Simulation summary

| Crystal | Symmetry | Method | Shortest Ni–Al bond length [Å] | Shortest Al–Si bond length [Å] | Shortest La–Ni bond length [Å] |
|---|---|---|---|---|---|
| Al3NiLa3Si2 | P-62m | r2SCAN | 2.72 | 2.87 | 2.90 |